La₄Mg₃Rh₂ (space group P2/m)
functional: phonons alone in r2SCAN, at 300 K
conduction-electron mean free path at room temperature calculated with r2SCAN plus any correction for spin-orbit interaction: 3.0 nm
phonon contribution to the electrical resistivity at room temperature: 91.24 uOhm cm

InZr₂Se₄ (space group P2/m)
functional: phonons alone in r2SCAN, at 300 K
conduction-electron mean free path at room temperature calculated with r2SCAN plus any correction for spin-orbit interaction: 3.0 nm
phonon contribution to the electrical resistivity at room temperature at the r2SCAN level, with any spin-orbit coupling (SOC) correction included: 110.30 uOhm cm

ScTi₂Ru₃ (space group Cmmm)
functional: phonons alone in r2SCAN, at 300 K
conduction-electron mean free path at room temperature calculated with r2SCAN plus any correction for spin-orbit interaction: 34.2 nm
phonon contribution to the electrical resistivity at room temperature: 4.27 uOhm cm